Calculated properties

* Rb2Pa(PO4)2 (space group No. 147): DFT-r2SCAN P–O nearest-neighbor distance 1.51 Å, Pa–O nearest-neighbor distance 2.27 Å, Rb–O nearest-neighbor distance 2.79 Å